First-principles data

Ga2AlAs3 in I-4m2; DFT (LDA); mean electron effective mass 0.06 electron masses
rock-salt SrS, uniaxially strained by +0.5% along [001]; DFT-PBE (remark: doubtful); mean electron effective mass 0.40 electron masses
villiaumite (NaF), uniaxially strained by -1% along [110]; DFT-PBEsol; mean electron effective mass 0.56 electron masses
MgGeN2 in P3m1, -3% biaxial strain in the (0001) plane; DFT-r2SCAN; mean electron effective mass 0.19 electron masses